Simulation summary

BaZnO₂ [Pna2₁, no. 33] by HSE06 hybrid DFT -> cell volume 275.2 Å³, number of atoms in the cell 16
Nb₃S₂ [I4/mmm, no. 139] by r2SCAN+rVV10+SOC -> unit cell volume 173.4 Å³, number of atoms in the cell 10